{"compound": "IrAs1.5P1.5", "space_group": "Im-3", "system": "random substitutional alloy", "method": "DFT-r2SCAN", "mean nearest neighbour distances (Ir–As) [Å]": 2.44, "mean nearest neighbour distances (Ir–P) [Å]": 2.37, "mean nearest neighbour distances (As–As) [Å]": 2.47, "mean nearest neighbour distances (As–P) [Å]": 2.41, "mean nearest neighbour distances (P–P) [Å]": 2.36}
{"compound": "SnSTe (90% Te)", "space_group": "Pnma", "system": "random substitutional alloy", "method": "r²SCAN+rVV10", "mean nearest neighbour distances (Sn–S) [Å]": 2.65, "mean nearest neighbour distances (Sn–Te) [Å]": 2.97}
{"compound": "Hf0.233Ta0.767C", "space_group": "Fm-3m", "system": "random alloy", "method": "DFT-r2SCAN", "mean nearest neighbour distances (Hf–C) [Å]": 2.27, "mean nearest neighbour distances (Ta–C) [Å]": 2.24}